Computed values

| compound | symmetry | functional | remark | result |
|---|---|---|---|---|
| AgN2O6 | C2/c | r2SCAN+rVV10 shifted to the HSE06 gap | - | theoretical optical absorption onset relative to Eg 0.00 eV; direct absorption edge (α = 10 μm⁻¹) 1.75 eV; α at 589 nm (direct transitions only) 64 per μm; ideal solar cell efficiency η (thickness L = 0.5 μm, direct absorption) 31.5 % |
| HgPu2Br6 | C2/m | r2SCAN+rVV10 shifted to the HSE06 gap | - | theoretical optical absorption onset relative to Eg 0.09 eV; α at 589 nm (direct transitions only) 1.1 per μm; ideal solar cell efficiency η (thickness L = 0.5 μm, direct absorption) 15.9 % |
| Br6CdCsPd | C2 | r2SCAN+rVV10 shifted to the HSE06 gap | - | theoretical optical absorption onset relative to Eg 0.09 eV; direct absorption edge (α = 10 μm⁻¹) 2.53 eV; α at 589 nm (direct transitions only) 0.00 per μm; ideal solar cell efficiency η (thickness L = 0.5 μm, direct absorption) 13.9 % |
| AgRbTe3Zr | P2_1/m | r2SCAN+rVV10 shifted to the HSE06 gap | - | theoretical optical absorption onset relative to Eg 0.28 eV; direct absorption edge (α = 10 μm⁻¹) 2.07 eV; α at 589 nm (direct transitions only) 11 per μm; ideal solar cell efficiency η (thickness L = 0.5 μm, direct absorption) 17.0 % |
| LiSe6Te2Tl3 | C2/m | r2SCAN+rVV10 shifted to the HSE06 gap | - | theoretical optical absorption onset relative to Eg 0.30 eV; direct absorption edge (α = 10 μm⁻¹) 1.07 eV; α at 589 nm (direct transitions only) 87 per μm; ideal solar cell efficiency η (thickness L = 0.5 μm, direct absorption) 7.4 % |
| BrI2NbO | C2 | r2SCAN+rVV10 shifted to the HSE06 gap | - | theoretical optical absorption onset relative to Eg 0.13 eV; direct absorption edge (α = 10 μm⁻¹) 2.32 eV; α at 589 nm (direct transitions only) 2.2 per μm; ideal solar cell efficiency η (thickness L = 0.5 μm, direct absorption) 22.4 % |
| Er2HoLi3Se6 | C2/m | r2SCAN shifted to the HSE06 gap | 4f levels left out | theoretical optical absorption onset relative to Eg 1.19 eV; direct absorption edge (α = 10 μm⁻¹) 3.66 eV; α at 589 nm (direct transitions only) 0.00 per μm; ideal solar cell efficiency η (thickness L = 0.5 μm, direct absorption) 0.6 % |
| Cr2MnO8W | Cmmm | r2SCAN+U shifted to the HSE06 gap | - | theoretical optical absorption onset relative to Eg 0.32 eV; direct absorption edge (α = 10 μm⁻¹) 2.48 eV; α at 589 nm (direct transitions only) 5.9 per μm; ideal solar cell efficiency η (thickness L = 0.5 μm, direct absorption) 19.5 % |